ZrPtGa₂ (001) surface (Pnma, no. 62), 14.8 Å thick film | r²SCAN+SOC | calculated band gap 0.00 eV
Cs₂RbTlCl₄ (I4/mmm, no. 139), uniaxial [001] strain of -2% | DFT-PBEsol | calculated band gap 3.83 eV
Li₂NiRh₂O₆ (C2/m, no. 12) | r²SCAN+U | formation energy -1.36 eV per atom
monoclinic digallium trisulfide, p-type transport | r²SCAN+SOC | thermopower S with 1e+18 carriers/cm³ at 900 K 756 μV K⁻¹ | thermopower S with 1e+19 carriers/cm³ at 900 K 558 μV K⁻¹ | thermopower S with 1e+20 carriers/cm³ at 900 K 360 μV K⁻¹ | thermopower S with 1e+21 carriers/cm³ at 900 K 167 μV K⁻¹
CsK5At6 (C2/m) | r²SCAN+rVV10 | Cs-site V_zz 0.43 ×10²¹ V/m² | (V_xx − V_yy)/V_zz at the Cs site 0.00 | Cs NQCC (absolute value) 0.035 MHz | highest nuclear quadrupole resonance frequency of cesium 0.008 MHz
Hf₃Ru₄Ga (Pmmm, no. 47) | DFT-r2SCAN | unscreened free-electron (Drude) plasma energy 4.20 eV | lowest principal unscreened plasma frequency 3.50 eV | position of the lowest plasmon resonance 16.23 eV | percentage of solar radiation absorbed by an opaque slab 50 % | visible light transmission (VLT) through a 10 nm film 24 % | width of the energy range where the principal components of Re ε differ in sign 0.00 eV
Cu7Be (P4/mmm) | DFT-r2SCAN | K_0 161 GPa
LiIrSn₄ (I4/mcm, no. 140) | HSE06+SOC | intrinsic a-axis conductivity normalised by the relaxation time τ at 300 K 65 ×10¹⁸ per Ω m s | intrinsic a-axis conductivity normalised by the relaxation time τ at 600 K 68 ×10¹⁸ per Ω m s | intrinsic a-axis conductivity normalised by the relaxation time τ at 900 K 72 ×10¹⁸ per Ω m s | c-axis electrical conductivity per relaxation time σ/τ of the undoped material at 300 K 240 ×10¹⁸ per Ω m s | c-axis electrical conductivity per relaxation time σ/τ of the undoped material at 600 K 280 ×10¹⁸ per Ω m s | c-axis electrical conductivity per relaxation time σ/τ of the undoped material at 900 K 320 ×10¹⁸ per Ω m s
MgFeSn2O6 (P1) | r²SCAN+U | net magnetization 0.00 μ_B/atom
ZrSiC₂ (P3m1, no. 156), at 2.5 GPa | DFT (LDA) | calculated smallest direct gap 0.881 eV
Cd₃O₂S (Cc, no. 9), self-localized hole | DFT-r2SCAN (remark: no self-trapped carrier was found) | E_ST 0.00 eV
MnAl₂ (010) surface (Cmcm, no. 63), terminated by Al over Mn | DFT-r2SCAN | specific surface energy 1.69 J/m²